Computed values

Crystal, Space group, Case, Functional, Remark, Calculated Eg (optical) [eV], experiment
cubic RuSe₂, -, at the r2SCAN geometry, "r2SCAN with independent particles and HSE06's gap, where absorption reaches 1 per μm", "by direct transitions alone, 0.58 eV above the indirect gap", 1.84, "optical gap = 1.0 eV (300 K, direct)"
α-Li₂O, -, at the r2SCAN geometry, "G0W0 and the Bethe-Salpeter equation, for the lowest exciton, which may be dark or indirect", "estimated for the indirect exciton, with the direct one at 7.71 eV", 7.19, band gap = 8.0 eV (single crystal)
spinel ZnFe2O4, Fd-3m, on the r2SCAN+U structure, "r2SCAN+U with independent particles and HSE06's gap, where absorption reaches 1 per μm", -, 3.08, optical gap = 1.9 eV
CdTe, -, after r2SCAN+rVV10 structural relaxation, "r2SCAN+rVV10 with independent particles and G0W0's gap, where absorption reaches 1 per μm", -, 1.83, "band gap = 1.44 eV (β, 300 K)"